DFT results

Compound, Space group, Case, Theory, Remark, Result, lab value
HfSn2, "P6222, no. 180", -, DFT-r2SCAN, -, isochoric heat capacity (50 K) 33.6 J/(mol K); isochoric heat capacity (100 K) 59.1 J/(mol K); isochoric heat capacity (200 K) 70.2 J/(mol K); isochoric heat capacity (298 K) 72.6 J/(mol K); isochoric heat capacity (600 K) 74.4 J/(mol K); isochoric heat capacity (1000 K) 74.7 J/(mol K), -
FeTa2Se6, "C2/m, no. 12", -, r2SCAN+rVV10, -, energy above hull 30 meV/atom; cohesive energy 4.92 eV/atom; states at Fermi level 0.17 per eV per atom; unenhanced Sommerfeld coefficient 3.60 mJ/(mol K²); density 7.47 g/cm³; formation energy with spin-orbit coupling -0.711 eV/atom, -
Au4SnSb3, "Imm2, no. 44", -, DFT-r2SCAN, -, energy above hull 39 meV/atom; cohesive energy 3.10 eV/atom; states at Fermi level 0.37 per eV per atom; unenhanced Sommerfeld coefficient 6.88 mJ/(mol K²); density 11.18 g/cm³; formation energy with spin-orbit coupling -0.032 eV/atom, -
Mg14ZnSi, "Amm2, no. 38", -, DFT-r2SCAN, -, energy above hull 87 meV/atom; cohesive energy 1.85 eV/atom; states at Fermi level 0.40 per eV per atom; unenhanced Sommerfeld coefficient 15.2 mJ/(mol K²); density 2.12 g/cm³, -
PtNi5, "P4/mmm, no. 123", at the lattice parameters of CoNi5, PBEsol+DMFT, -, electronic heat capacity coefficient γ 82.44 mJ/(mol K²), -
ZrTaNb6, "Amm2, no. 38", -, PBEsol+DMFT, -, electronic heat capacity coefficient γ 31.952 mJ/(mol K²), -
zinc monoxide (ZnO), "F-43m, no. 216", -, "r2SCAN, harmonic, at constant volume", -, harmonic heat capacity at 298 K by r2SCAN 39.8 J/(mol K), "ZnO (zincite, P63mc): heat capacity = 40.25 J/(mol K) (298 K)"
Cu10Sb3, -, -, DFT-r2SCAN, -, volume change on forming from the elements -11.7 %; heat of formation 108.0 kJ/mol; energy above competing phases 108 kJ/mol; Young's modulus 92.3 GPa; bulk modulus 114 GPa; shear modulus 34 GPa, -
NbMnSi, Pnma, -, DFT-r2SCAN, -, energy above hull 0.0 meV/atom; cohesive energy 5.39 eV/atom; states at Fermi level 0.30 per eV per atom; unenhanced Sommerfeld coefficient 2.10 mJ/(mol K²); density 6.90 g/cm³, -
HfAlGe, "Cmcm, no. 63", -, DFT-r2SCAN, -, energy above hull 64 meV/atom; cohesive energy 5.07 eV/atom; states at Fermi level 0.41 per eV per atom; unenhanced Sommerfeld coefficient 2.91 mJ/(mol K²); density 8.68 g/cm³; formation energy with spin-orbit coupling -0.458 eV/atom, -
GaAlOx glass (Ga:Al = 74:26), -, -, r2SCAN+rVV10, a learned potential made the glass, vibrational entropy at 300 K 2.07 k_B per atom; zero-point energy 76.8 meV/atom, -
ZrRu2RhB, "P4/mmm, no. 123", -, DFT-r2SCAN, -, energy above hull 18 meV/atom; cohesive energy 6.59 eV/atom; states at Fermi level 0.34 per eV per atom; unenhanced Sommerfeld coefficient 4.00 mJ/(mol K²); density 9.80 g/cm³, -
A15 V3Sn, -, -, PBEsol+DMFT, -, electronic heat capacity coefficient γ 20.848 mJ/(mol K²), -
Ba2CaCrO6, "Fm-3m, no. 225", -, DFT-r2SCAN, -, isochoric heat capacity (50 K) 50 J/(mol K); isochoric heat capacity (100 K) 106 J/(mol K); isochoric heat capacity (200 K) 173 J/(mol K); isochoric heat capacity (298 K) 206 J/(mol K); isochoric heat capacity (600 K) 236 J/(mol K); isochoric heat capacity (1000 K) 244 J/(mol K), -
Fe2PdB2, "P4/mbm, no. 127", -, PBEsol+DMFT, -, electronic heat capacity coefficient γ 48.575 mJ/(mol K²), -
Mg2RhPd, "P4/mmm, no. 123", -, DFT-r2SCAN, -, energy above hull 0.0 meV/atom; cohesive energy 3.88 eV/atom; states at Fermi level 0.26 per eV per atom; unenhanced Sommerfeld coefficient 2.40 mJ/(mol K²); density 7.09 g/cm³, -
VFe2Ni9, P4/mmm, -, DFT-r2SCAN, -, energy above hull 19 meV/atom; cohesive energy 4.80 eV/atom; states at Fermi level 0.51 per eV per atom; unenhanced Sommerfeld coefficient 14.5 mJ/(mol K²); density 8.80 g/cm³, -
stillwellite-type PrGeBO5, "P31, no. 144", -, DFT-r2SCAN, -, isochoric heat capacity (50 K) 20.8 J/(mol K); isochoric heat capacity (100 K) 54.4 J/(mol K); isochoric heat capacity (200 K) 100.8 J/(mol K); isochoric heat capacity (298 K) 132.0 J/(mol K); isochoric heat capacity (600 K) 174.4 J/(mol K); isochoric heat capacity (1000 K) 189.6 J/(mol K), -
RhPt2Zn, "I4/mmm, no. 139", "(100) facet, d_slab = 3.8 Å", PBEsol+DMFT, -, electronic heat capacity coefficient γ 12.980 mJ/(mol K²), -
aluminium arsenide (AlAs), -, -, "a learned potential, quasi-harmonic to first order, at constant pressure, without any electrons' part, on a structure that the potential relaxed and DFT didn't", -, heat capacity at constant pressure at 300 K by a learned potential 43.8 J/(mol K), "heat capacity = 45.8 J/(mol K) (zincblende, single crystal)"
ZrVRu2, "P4/mmm, no. 123", -, PBEsol+DMFT, -, electronic heat capacity coefficient γ 15.036 mJ/(mol K²), -
ScCoZn2, "Cmcm, no. 63", -, DFT-r2SCAN, -, energy above hull 98 meV/atom; cohesive energy 3.14 eV/atom; states at Fermi level 0.46 per eV per atom; unenhanced Sommerfeld coefficient 4.36 mJ/(mol K²); density 6.39 g/cm³, -
VW, Fd-3m, -, DFT-PBEsol, -, lowest optical phonon at the zone centre (negative if imaginary) 193.2 cm⁻¹; mean linear thermal expansion coefficient at 300 K 5.659 10⁻⁶/K; mean Grüneisen parameter at 300 K 1.626; heat capacity at constant pressure at 300 K 47.40 J/(mol K); entropy at 298.15 K 57.34 J/(mol K), -
UNiC2, P4/nmm, -, DFT-r2SCAN, -, energy above hull 20 meV/atom; cohesive energy 6.54 eV/atom; states at Fermi level 0.28 per eV per atom; unenhanced Sommerfeld coefficient 2.64 mJ/(mol K²); density 11.85 g/cm³; formation energy with spin-orbit coupling -0.236 eV/atom, -